{"compound": "ScZnKTe3", "space_group": "Amm2", "method": "r²SCAN", "calculated minimum vertical gap between the valence and conduction bands [eV]": 1.30}
{"compound": "Al3CuO6", "space_group": "R3", "method": "GGA-PBE", "atomic volume [Å³ per atom]": 9.1}
{"compound": "zinc blende InP", "system": "biaxially strained by +0.75% in the (001) plane", "experimental value": "unstrained InP (cubic (-43m), F-43m): band gap 1.35 eV", "method": "LDA", "calculated direct band gap [eV]": 0.344}
{"compound": "ArTiH2Se4", "space_group": "Pmn21", "method": "r2SCAN+D4", "atomic volume [Å³ per atom]": 22.3}
{"compound": "Na3BN2", "space_group": "C2/m", "method": "r2SCAN+rVV10", "heat of formation [eV/atom]": -0.63}
{"compound": "C15 Pt2Na", "method": "GGA-PBEsol", "remark": "without LO-TO splitting", "top zone-centre optical mode [1/cm]": 247}
{"compound": "Mn3SeS2", "space_group": "Cmcm", "method": "r²SCAN", "heat of formation [eV/atom]": -1.03}
{"compound": "GaNiFe2 inverse Heusler alloy", "method": "r²SCAN", "bulk elastic modulus [GPa]": 178}
{"compound": "PdK2H3", "space_group": "Immm", "method": "r²SCAN", "formation energy ΔE_cp relative to the most competing phases [meV/atom]": 45, "density of states at the Fermi level [per eV per atom]": 0.14}
{"compound": "In3Pd5MgSi", "space_group": "R3m", "system": "wavelength: 800, thickness: 10", "method": "GGA-PBEsol", "b* (yellowness/blueness)": 6, "CIE 1976 a,b chroma": 7, "α_sol (flat surface) [%]": 34, "luminous transmittance in daylight (10 nm film) [%]": 43, "width of the hyperbolic energy window [eV]": 0.00, "reflectivity difference ΔR between polarisations at λ = 800 nm [points]": 6}
{"compound": "TaAlBa2O6", "space_group": "Fm-3m", "system": "initial space group C2/m", "method": "r2SCAN+D3(BJ)", "calculated band gap [eV]": 4.15}
{"compound": "pyrochlore Ta2Hg2O7", "system": "Zr substitutional on Ta (Zr_Ta)", "method": "the study of a defect (r2SCAN, against HSE06's band edges)", "E_form (mid-gap Fermi level, growth conditions favoring the defect) [eV]": 2.05}